First-principles data

Task: estimate the SevenNet-l3i5 (machine-learned potential) result for In2Au3CuIr2Sc8 [Pm, No. 6].
Answer: unit cell volume 314.8 Å³ and number of atoms in the cell 16

Task: estimate the DFT-r2SCAN result for Ga2Pd6Pr3 [Im-3m, No. 229].
Answer: unit-cell volume (44 atoms) 878.7 Å³

Q: What does DFT-r2SCAN give for Ga7Ir2Sc [I4/mmm, No. 139]?
A: The unit cell volume (Z = 2) is 340.6 Å³.

Q: What does rVV10 give for CrF4 [P21/c, No. 14]?
A: The unit cell volume (10 atoms) is 119.7 Å³ and the volume per atom is 11.97 Å³.

Task: estimate the DFT-r2SCAN result for SrAuP [I-4m2].
Answer: unit cell volume 279.5 Å³ and number of formula units Z 4

Task: estimate the r²SCAN+D3(BJ)-ATM result for NbZr3N4 [P4/mmm, No. 123].
Answer: unit cell volume 93.31 Å³ and number of atoms in the cell 8

Task: estimate the PBE+U result for Fe2Rh3AgO8 [R3m, No. 160].
Answer: unit cell volume (hexagonal axes) 494.3 Å³ and number of formula units Z 3

Task: estimate the revPBE+D3 result for Pt2B [P63/mmc, No. 194].
Answer: unit cell volume 74.28 Å³ and number of atoms in the cell 6

Q: What does DFT-r2SCAN give for AuLi2F6 [P42/mnm, No. 136]?
A: The volume of the unit cell is 207.9 Å³ and the number of atoms in the cell is 18.

Task: estimate the r²SCAN+rVV10 result for KOH [R3m, No. 160].
Answer: volume of the conventional unit cell (hexagonal axes) 128.3 Å³, number of formula units Z 3 and volume per atom 14.26 Å³

Q: What does DFT-PBE give for Nb2HfPb3O9 [Cmmm, No. 65]?
A: The cell volume (Z = 2) is 415.5 Å³ and the volume per atom is 13.85 Å³.

Task: estimate the optB88-vdW result for Bi2PbO6 [P-31m, No. 162].
Answer: volume of the unit cell (9 atoms) 150.9 Å³

Q: What does MACE-MPA-0 (machine-learned potential) give for Pt10Sc2SbAs [I4/mmm, No. 139]?
A: The cell volume V is 480.6 Å³ and the number of atoms in the cell is 28.

Task: estimate the EAM (force field) result for NiFe2 [P-3m1, No. 164].
Answer: unit cell volume (Z = 1) 32.95 Å³

Q: What does DFT-r2SCAN give for Mn3CuGe4O12 [Immm, No. 71]?
A: The volume of the unit cell (Z = 2) is 384.8 Å³.

Task: estimate the DFT-r2SCAN result for W3Ba2K2O12 [P1, No. 1].
Answer: conventional cell volume (19 atoms) 391.0 Å³

Q: What does DFT-PBE give for Ga4Te3S [Cmmm, No. 65]?
A: The unit-cell volume is 873.3 Å³, the number of formula units Z is 4 and the volume per atom is 27.29 Å³.

Q: What does DFT-r2SCAN give for InPd2Pt [P4/mmm, No. 123]?
A: The unit cell volume (4 atoms) is 64.45 Å³.

Task: estimate the PET-OMAD-S+D3(BJ) (machine-learned potential) result for Ta3NbO10 [Pm].
Answer: unit cell volume (14 atoms) 191.2 Å³

Q: What does vdW-DF-cx give for beta-cristobalite SiO2 [I-42d]?
A: The conventional cell volume (Z = 4) is 173.2 Å³ and the volume per atom is 14.43 Å³.

Task: estimate the DFT-HSE06 result for NaBC5 [P-6m2, No. 187].
Answer: volume of the conventional unit cell (21 atoms) 230.8 Å³ and volume per atom 10.99 Å³

Q: What does N12 give for In4GaP2Sb3 [R3m]?
A: The unit cell volume (hexagonal axes) is 883.1 Å³, the number of formula units Z is 3 and the volume per atom is 29.44 Å³.

Q: What does DFT-r2SCAN give for AlPS2Se2 [P1, No. 1]?
A: The volume of the conventional unit cell is 148.6 Å³, the number of formula units Z is 1 and the volume per atom is 24.76 Å³.

Task: estimate the SevenNet-l3i5 (machine-learned potential) result for Sn2Au3Pd3 [Pmm2, No. 25].
Answer: cell volume V 143.9 Å³ and number of atoms in the cell 8